First-principles data

Mg3LaAl8 in P3m1
functional: r²SCAN+SOC
unit-cell volume (12 atoms): 234.2 Å³
volume per atom: 19.52 Å³

ZnZrS3O12 in R3c, rhombohedral
functional: r2SCAN
unit-cell volume (hexagonal axes): 1494 Å³
number of formula units Z: 6
volume per atom: 14.65 Å³

TiWTa2 in F-43m, cubic
functional: TM
unit-cell volume (Z = 4): 270.7 Å³

Hf3Li2O7 in P2_1/m, monoclinic
functional: HSE06
unit-cell volume (Z = 2): 311.8 Å³
volume per atom: 12.99 Å³